{"compound": "orthorhombic NaHgReO₄", "space_group": "Cmcm", "method": "r²SCAN+rVV10", "electrons per atom (filled shells, Hg 5d)": 10, "band centre from the valence band top (filled shells, Hg 5d) [eV]": -4.16, "electrons per atom (filled shells, Re 5d)": 3.9, "band centre from the valence band top (filled shells, Re 5d) [eV]": -5.63, "electrons per atom (filled shells, O 2p)": 4.7, "band centre from the valence band top (filled shells, O 2p) [eV]": -3.43}
{"compound": "hexagonal LaScGa₄", "space_group": "P6/mmm", "method": "DFT-r2SCAN", "electrons per atom (filled shells, La 5d)": 2.3, "band centre from the Fermi level (filled shells, La 5d) [eV]": -2.02, "electrons per atom (filled shells, La 4f)": 0.1, "band centre from the Fermi level (filled shells, La 4f) [eV]": -1.61, "electrons per atom (filled shells, Sc 3d)": 1.9, "band centre from the Fermi level (filled shells, Sc 3d) [eV]": -2.03}